{"formula": "Co3In6Te", "sg": "I4/mmm", "case": "(310) surface", "xc": "PET-MAD", "adsorption energy of whole CO2 by a learned potential, which relaxed the structures [eV]": -0.32}